2H delafossite CrCuO<sub>2</sub> / M11 / computed E<sub>g</sub>: 8.9 eV; vs measured: CrCuO2 (R-3m): band gap 3.2 eV
PtTiZn (space group P-62m, hexagonal) / r2SCAN meta-GGA / average Bader volume of Ti: 10.2 Å³ / average Bader volume of Pt: 21.6 Å³ / average Bader volume of Zn: 13.2 Å³
Cu4Hg2SiGeS8 (space group Amm2) / SevenNet-l3i5 (machine-learned potential) / formation enthalpy: -0.3 eV atom⁻¹
melilite-type Ba<sub>2</sub>CdGe<sub>2</sub>O<sub>7</sub> / HSE06 hybrid DFT / computed E<sub>g</sub>: 4.6 eV
MoNi<sub>3</sub> (space group P6<sub>3</sub>/mmc, hexagonal) / r2SCAN meta-GGA / formation enthalpy: 0.0 eV atom⁻¹
CsKS<sub>3</sub>Zr (space group C2/c, monoclinic), F atom occupying a S lattice site (F<sub>S</sub>), site 4e at 0 0.79 0.25 / r2SCAN+rVV10 with HSE06 band edges (remark: further charges may be stable) / (0/1+) charge transition level above the VBM: 2.19 eV / donor ionization energy (0/1+): 0.81 eV
Nb<sub>5</sub>Ta<sub>2</sub> (space group R-3m, rhombohedral) / DFT-LDA / atomic volume: 17 Å³/atom
MnO<sub>4</sub>Rb<sub>2</sub> (space group Pnma, orthorhombic) / r2SCAN+U / phonon contribution to the Helmholtz free energy (T = 50 K): 56 meV/atom / phonon contribution to the Helmholtz free energy (T = 100 K): 51 meV/atom / phonon contribution to the Helmholtz free energy (T = 200 K): 32 meV/atom / phonon contribution to the Helmholtz free energy (T = 298 K): 4 meV/atom / phonon contribution to the Helmholtz free energy (T = 600 K): -118 meV/atom / phonon contribution to the Helmholtz free energy (T = 1000 K): -336 meV/atom
In<sub>0.5</sub>Ga<sub>0.5</sub>As<sub>0.9375</sub>Sb<sub>0.0625</sub>/Al<sub>0.625</sub>Ga<sub>0.375</sub>As<sub>0.4375</sub>Sb<sub>0.5625</sub> heterojunction, coherently strained to (001)-oriented InP / HSE06+SOC / barrier height for electrons going from In<sub>0.5</sub>Ga<sub>0.5</sub>As<sub>0.9375</sub>Sb<sub>0.0625</sub> to Al<sub>0.625</sub>Ga<sub>0.375</sub>As<sub>0.4375</sub>Sb<sub>0.5625</sub>: 1.05 eV / barrier height for holes going from In<sub>0.5</sub>Ga<sub>0.5</sub>As<sub>0.9375</sub>Sb<sub>0.0625</sub> to Al<sub>0.625</sub>Ga<sub>0.375</sub>As<sub>0.4375</sub>Sb<sub>0.5625</sub>: -0.126 eV / computed energy gap of In<sub>0.5</sub>Ga<sub>0.5</sub>As<sub>0.9375</sub>Sb<sub>0.0625</sub>: 0.562 eV / computed energy gap of Al<sub>0.625</sub>Ga<sub>0.375</sub>As<sub>0.4375</sub>Sb<sub>0.5625</sub>: 1.49 eV
Cl<sub>2</sub>Cs<sub>2</sub>I<sub>4</sub>Zr (space group C2/m, monoclinic) / r2SCAN+rVV10 / NN Zr–Cl separation: 2.44 Å / NN Zr–I separation: 2.88 Å / NN Cs–Cl separation: 3.56 Å
B<sub>4</sub>Nb<sub>5</sub>Ru<sub>10</sub>Ti (space group P4/m, tetragonal) / r2SCAN meta-GGA / Re(ε) at 633 nm: 28 / optical dielectric constant (imaginary part, 633 nm): 32
RbYO2 (space group R-3m), N on O's site / HSE06 hybrid DFT / (1+/2+) charge transition level above the VBM: 1.01 eV / (1+/2+) charge transition level below the CBM: 4.15 eV / (0/1+) charge transition level above the VBM: 1.40 eV / donor ionization energy (0/1+): 3.76 eV